1. K2P3 (space group Fddd): r²SCAN+rVV10 elastic constant (C11) 30.4 GPa, elastic constant (C12) 12.7 GPa, elastic constant (C13) 13.1 GPa, elastic constant (C22) 32.1 GPa, elastic constant (C23) 17.0 GPa, elastic constant (C33) 43.3 GPa
2. triclinic C2H6MnO6P2 (space group No. 2): r²SCAN+rVV10 vibrational free energy (50 K) 173 meV/atom, vibrational free energy (100 K) 172 meV/atom, vibrational free energy (200 K) 166 meV/atom, vibrational free energy (298 K) 156 meV/atom, vibrational free energy (600 K) 102 meV/atom, vibrational free energy (1000 K) -11 meV/atom
3. cubic Y-Co-Bi compound Y12Co6Bi (space group No. 204): r²SCAN, for the best-conducting or the mean polarisation energy of the lowest plasmon for the best-conducting or the mean polarisation 13.05 eV
4. rhombohedral sodium actinium sulfide (Na3AcS3) (space group No. 148): r²SCAN+rVV10 shifted to the HSE06 gap onset of direct absorption at 1 per μm 4.07 eV, computed onset above band gap 0.07 eV, onset of direct absorption at 10 per μm 4.47 eV, direct absorption at 589 nm 0.00 per μm, efficiency of an ideal solar cell 0.5 μm thick by direct absorption 0.0 %
5. IrO2(100) [P42/mnm]/MoTe2(0001) [P63/mmc] contact: r²SCAN+rVV10 with HSE06 band edges (remark: this method failed a lab check: a barrier's change between two metals on one substrate) electron barrier 0.563 eV, hole barrier 0.645 eV
6. orthorhombic lanthanum iron iridium silicide (La2FeIrSi4) (space group No. 38): DFT (r2SCAN) field gradient Vzz (Fe) -1.89 ×10²¹ V/m²
7. BaZr0.25Mo0.75O3 (space group No. 123), substitutionally disordered alloy: r²SCAN+U mean nearest neighbour distances (Mo–O) 2.05 Å, mean nearest neighbour distances (Zr–O) 2.09 Å
8. Rb3K2PuO6 (space group C2/m): DFT (r2SCAN) (remark: has imaginary modes; without LO-TO splitting) highest zone-center phonon frequency 645 cm-1
9. tetragonal Zr-Pt-In compound ZrPt6In (space group No. 123): DFT (r2SCAN) states at Fermi level with spin-orbit coupling 0.49 per eV per atom
10. Pd5Pt6Al (space group Immm): DFT (r2SCAN) unscreened plasma energy of free electrons 4.69 eV, least unscreened plasma energy over polarisations 4.37 eV, plasmonic quality −ε1/ε2 at 633 nm 0.86, sunlight absorbed by an opaque piece 25 %, daylight through a 10 nm film 20 %, width of hyperbolic range 0.00 eV
11. tetragonal La-Ir-In compound LaIr4In6 (space group No. 121): DFT (r2SCAN) volume 21.9 Å³/atom
12. tetragonal titanium tungsten carbide (Ti4WC5) (space group No. 87): DFT (r2SCAN) density 7.16 g/cm³, energy above competing phases 4 meV/atom, cohesive energy 7.31 eV/atom, states at Fermi level 0.26 per eV per atom
13. orthorhombic lanthanum rhodium oxide (space group No. 62), V_O defect, site 8d at 0.2 0.55 0.7: r²SCAN with HSE06 band edges (remark: further charges may be stable) zero phonon line (hole capture at charge -1) 1.44 eV, relaxation energy (hole capture at charge -1) 0.22 eV, mean phonon energy (hole capture at charge -1) 35 meV, lower bound on the Huang Rhys factor (hole capture at charge -1) 6.2, classical barrier to nonradiative capture (hole capture at charge -1) 1.73 eV, emission peak if radiative (hole capture at charge -1) 1.23 eV
14. monoclinic hafnium zirconium nitride (HfZr5N5) (space group No. 12), (010) surface plane: DFT (r2SCAN) work function 2.62 eV
15. hexagonal Y-Ni-Pb compound YNiPb (space group No. 186): DFT (r2SCAN) net magnetic moment 0.00 μB/atom
16. Mg3HgO4 (space group P-43m): DFT (r2SCAN) mean electron effective mass 0.26 m_e